crystal & space group & system & functional & calculated VBM–CBM gap [eV] & measured \\
\hline
NiSi$_2$S$_5$ & Pnma, #62 & - & r²SCAN+rVV10 & 1.21 & - \\
RbSb & P2$_1$2$_1$2$_1$, #19 & - & HSE06, corrected for spin-orbit coupling & 1.05 & band gap = 0.88 eV \\
CdI2-type NiO$_2$ & - & - & GW (G0W0@r²SCAN) & 1.89 & - \\
C$_{14}$H$_{12}$O$_2$Se & C2/c, #15 & - & DFT-HSE06 & 4.97 & - \\
CdZn$_4$O$_5$ & Cmc2$_1$, #36 & - & DFT-HSE06 & 2.10 & - \\
MgIn$_5$O$_8$ & F$\bar{4}$3m, #216 & - & vdW-DF-cx & 0.00 & - \\
PdPtF$_6$ & R$\bar{3}$, #148 & - & GW (G0W0@r²SCAN) & 3.39 & - \\
In3GaTeS3 & Pm & +1.5% biaxial strain in the (001) plane, other dimensions held & revM06 & 3.18 & - \\
RbTlBa$_2$Br$_6$ & R3, #146 & - & WC & 4.47 & - \\
AgPt$_4$Se$_8$ & F$\bar{4}$3m, #216 & - & DFT-r2SCAN & 0.00 & - \\
Sc$_2$RhGa$_3$(10$\bar{1}$0) slab & P6$_3$/mmc, #194 & 4.5 Å thick layer & r²SCAN+rVV10 & 0.00 & - \\
LaInSeS & Pm, #6 & - & LC-ωPBE+SOC & 4.80 & - \\